{"formula": "V-Pd-Ag-Au compound V₄Pd₄AgAu₃", "sg": "C2", "xc": "PBEsol", "remark": "doubtful", "volume of the conventional unit cell [Å³]": 351.1, "number of atoms in the cell": 24, "volume per atom [Å³]": 14.63}
{"formula": "BiSn₂Se₃Br", "sg": "P4/mmm", "xc": "r2SCAN+rVV10", "volume of the conventional unit cell [Å³]": 205.3, "number of formula units Z": 1}
{"formula": "Tl2ZrCl6", "sg": "Fm-3m", "xc": "PBE", "volume of the conventional unit cell [Å³]": 1092, "number of formula units Z": 4}
{"formula": "silver lead iodide (AgPbI₃)", "sg": "C2/m", "xc": "r2SCAN+rVV10", "volume of the conventional unit cell (20 atoms) [Å³]": 777.4}